Calculated properties

## rhombohedral Al2Ag5 (10-11) surface in R-3m, 10.0 Å slab
GGA-PBEsol results
remark: doubtful: the cells may differ in a second way, such as a distortion that only some of them made, so their differences needn't come from the stated change
surface formation energy: 1.08 J m-2

## orthorhombic PtSc3Si3 (101) surface in Pnma, top layer Pt, then Si and Sc
r2SCAN meta-GGA results
surface formation energy: 1.46 J m-2